Computed values

When PaICl (space group No. 12) is calculated with r²SCAN+rVV10, the in-plane electron effective mass is 3.1 m_e, the electron density-of-states effective mass is 9.4 m_e, the Nc at 300 K is 7.2e+20 cm⁻³, the separation between the lowest conduction band and the next one of the same spin is 0.01 eV, the valence-band hole effective mass is 2.0 m_e and the hole effective mass parallel to the layers is 1.4 m_e.

When antimony orthophosphate (SbPO4) (space group No. 11) is calculated with r²SCAN+rVV10, the in-plane electron effective mass is 3.3 m_e, the electron density-of-states effective mass is 3.3 m_e, the Nc at 300 K is 1.5e+20 cm⁻³, the energy separation to the next conduction band is 0.03 eV, the valence-band hole effective mass is 0.99 m_e and the hole effective mass parallel to the layers is 1.1 m_e.

When ScAlSe3 (space group No. 40) is calculated with r²SCAN+rVV10, the in-plane electron effective mass is 0.66 m_e, the electron density-of-states effective mass is 2.4 m_e, the Nc at 300 K is 9.4e+19 cm⁻³, the energy separation to the next conduction band is 0.05 eV, the valence-band hole effective mass is 0.60 m_e and the hole effective mass parallel to the layers is 0.41 m_e.

When FeZrBr6 (space group C2/c) is calculated with r²SCAN+U+rVV10, the in-plane electron effective mass is 4.0 m_e, the electron density-of-states effective mass is 12 m_e, the Nc at 300 K is 1e+21 cm⁻³, the separation between the lowest conduction band and the next one of the same spin is 0.00 eV, the valence-band hole effective mass is 9.6 m_e and the hole effective mass parallel to the layers is 7.1 m_e.

We ran r²SCAN+rVV10 on NbVS4 (space group No. 35) and found that its in-plane electron effective mass is 2.4 m_e, its electron density-of-states effective mass is 3.7 m_e, its Nc at 300 K is 1.8e+20 cm⁻³, its separation between the lowest conduction band and the next one of the same spin is 0.16 eV, its valence-band hole effective mass is 3.9 m_e and its hole effective mass parallel to the layers is 3.6 m_e.

When NpCl2F2 (space group No. 2) is calculated with r²SCAN+rVV10, the in-plane electron effective mass is 44 m_e, the electron density-of-states effective mass is 22 m_e, the Nc at 300 K is 2.6e+21 cm⁻³, the separation between the lowest conduction band and the next one of the same spin is 0.06 eV, the valence-band hole effective mass is 7.6 m_e and the hole effective mass parallel to the layers is 5.2 m_e.

When Pd2SnO6 (space group No. 12) is calculated with r²SCAN+rVV10, the in-plane electron effective mass is 1.2 m_e, the electron density-of-states effective mass is 2.1 m_e, the Nc at 300 K is 7.7e+19 cm⁻³, the energy separation to the next conduction band is 0.08 eV, the valence-band hole effective mass is 2.9 m_e and the hole effective mass parallel to the layers is 2.2 m_e.

When β-GeS2 (space group P21/c) is calculated with r²SCAN+rVV10, the in-plane electron effective mass is 0.62 m_e, the electron density-of-states effective mass is 1.8 m_e, the Nc at 300 K is 6e+19 cm⁻³, the energy separation to the next conduction band is 0.00 eV, the valence-band hole effective mass is 2.9 m_e and the hole effective mass parallel to the layers is 2.1 m_e.

When stannous hydrogen phosphate (SnHPO4) (space group No. 14) is calculated with r²SCAN+rVV10, the in-plane electron effective mass is 0.68 m_e, the electron density-of-states effective mass is 0.78 m_e, the Nc at 300 K is 1.7e+19 cm⁻³, the energy separation to the next conduction band is 0.21 eV, the valence-band hole effective mass is 1.3 m_e and the hole effective mass parallel to the layers is 1.6 m_e.

When KTl2NbO4 (space group No. 31) is calculated with r²SCAN+rVV10, the in-plane electron effective mass is 0.65 m_e, the electron density-of-states effective mass is 1.4 m_e, the Nc at 300 K is 4.1e+19 cm⁻³, the energy separation to the next conduction band is 0.30 eV, the valence-band hole effective mass is 2.4 m_e and the hole effective mass parallel to the layers is 1.6 m_e.

We ran r²SCAN+rVV10 on USnS4 (space group No. 12) and found that its in-plane electron effective mass is 2.9 m_e, its electron density-of-states effective mass is 9.4 m_e, its Nc at 300 K is 7.2e+20 cm⁻³, its energy separation to the next conduction band is 0.00 eV, its valence-band hole effective mass is 1.7 m_e and its hole effective mass parallel to the layers is 1.2 m_e.

We ran r²SCAN+rVV10 on potassium struvite (KMgPO4·6H2O) and found that its in-plane electron effective mass is 0.52 m_e, its electron density-of-states effective mass is 0.52 m_e, its Nc at 300 K is 9.3e+18 cm⁻³, its energy separation to the next conduction band is 1.16 eV, its valence-band hole effective mass is 19 m_e and its hole effective mass parallel to the layers is 46 m_e.

We ran r²SCAN+rVV10 on HfZrS6 (space group No. 6) and found that its in-plane electron effective mass is 0.52 m_e, its electron density-of-states effective mass is 1.5 m_e, its Nc at 300 K is 4.4e+19 cm⁻³, its energy separation to the next conduction band is 0.56 eV, its valence-band hole effective mass is 0.93 m_e and its hole effective mass parallel to the layers is 0.66 m_e.

We ran r²SCAN+U+rVV10 on NiSeO3 (space group C2/m) and found that its in-plane electron effective mass is 1.7 m_e, its electron density-of-states effective mass is 3.0 m_e, its Nc at 300 K is 1.3e+20 cm⁻³, its separation between the lowest conduction band and the next one of the same spin is 0.21 eV, its valence-band hole effective mass is 6.7 m_e and its hole effective mass parallel to the layers is 4.9 m_e.

When FeUCl6 (space group No. 12) is calculated with r²SCAN+U+rVV10, the in-plane electron effective mass is 16 m_e, the electron density-of-states effective mass is 6.7 m_e, the Nc at 300 K is 4.3e+20 cm⁻³, the separation between the lowest conduction band and the next one of the same spin is 0.32 eV, the E_CBM(opposite spin) − E_CBM is 0.91 eV and the valence-band hole effective mass is 23 m_e.

When AgS2 (space group No. 12) is calculated with r²SCAN+rVV10, the in-plane electron effective mass is 0.41 m_e, the electron density-of-states effective mass is 0.61 m_e, the Nc at 300 K is 1.2e+19 cm⁻³, the energy separation to the next conduction band is 1.70 eV, the valence-band hole effective mass is 1.3 m_e and the hole effective mass parallel to the layers is 1.8 m_e.

When KSnCl2F (space group No. 11) is calculated with r²SCAN+rVV10, the in-plane electron effective mass is 0.62 m_e, the electron density-of-states effective mass is 0.90 m_e, the Nc at 300 K is 2.2e+19 cm⁻³, the energy separation to the next conduction band is 0.55 eV, the valence-band hole effective mass is 2.1 m_e and the hole effective mass parallel to the layers is 1.6 m_e.

We ran r²SCAN+rVV10 on NaBiGeS3 (space group No. 11) and found that its in-plane electron effective mass is 0.34 m_e, its electron density-of-states effective mass is 0.94 m_e, its Nc at 300 K is 2.3e+19 cm⁻³, its energy separation to the next conduction band is 0.20 eV, its valence-band hole effective mass is 0.81 m_e and its hole effective mass parallel to the layers is 0.69 m_e.

When GeAsP (space group No. 1) is calculated with r²SCAN+rVV10, the in-plane electron effective mass is 0.31 m_e, the electron density-of-states effective mass is 0.43 m_e, the Nc at 300 K is 7e+18 cm⁻³, the energy separation to the next conduction band is 1.09 eV, the valence-band hole effective mass is 0.38 m_e and the hole effective mass parallel to the layers is 0.57 m_e.

We ran r²SCAN+rVV10 on UOBr2 (space group Cm) and found that its in-plane electron effective mass is 7.0 m_e, its electron density-of-states effective mass is 11 m_e, its Nc at 300 K is 9e+20 cm⁻³, its separation between the lowest conduction band and the next one of the same spin is 0.00 eV, its E_CBM(opposite spin) − E_CBM is 0.72 eV and its valence-band hole effective mass is 8.2 m_e.

When Cr(NH3)F3 (space group No. 39) is calculated with r²SCAN+U+rVV10, the in-plane electron effective mass is 0.86 m_e, the electron density-of-states effective mass is 3.6 m_e, the Nc at 300 K is 1.7e+20 cm⁻³, the separation between the lowest conduction band and the next one of the same spin is 0.71 eV, the valence-band hole effective mass is 9.4 m_e and the hole effective mass parallel to the layers is 14 m_e.